Simulation summary

We ran HSE06 on Mg3CdSe4 (P-43m) and found that its electronic permittivity is 4.64, its refractive index is 2.15, its birefringence is 0.000, its reflectance below the gap is 0.134 and its electronic polarisability is 27.9 Å³ per formula unit.